Computed values

r2SCAN+U+rVV10 predicts that KTl2WCl8 [P2/m] has a cell volume per atom of 30.0 A^3/atom.

HSE06 predicts that CsPbCO3F [P-6m2] (+0.5% biaxial strain in the (0001) plane) has a lowest zone-center optical phonon frequency (negative if imaginary) of -106.9 1/cm.